compound & symmetry & theory & remark & total spin moment [μB/formula unit] \\
\hline
EuAlGeH & P3m1 & r2SCAN & the magnetic order is undecided & 7.0 \\
Ca$_{5}$Cu$_{6}$O$_{12}$ & P2/c & r²SCAN+U & - & 0.00 \\
Bi8Rh8O27 & P-4m2 & r2SCAN & - & 0.00 \\
PtTe$_{2}$ & P$\bar{3}$m1 & r²SCAN+rVV10 & - & 0.00 \\
Ag$_{2}$ZnIn$_{2}$S$_{5}$ & C222$_{1}$ & r²SCAN+rVV10 & - & 0.00 \\
Tl$_{8}$B$_{2}$Se$_{6}$BrCl & Cm & r2SCAN & - & 0.00 \\
KHgI$_{3}$ & Pna2$_{1}$ & r²SCAN+rVV10 & - & 0.00 \\
LuCuSi & P6$_{3}$/mmc & r2SCAN & - & 0.00 \\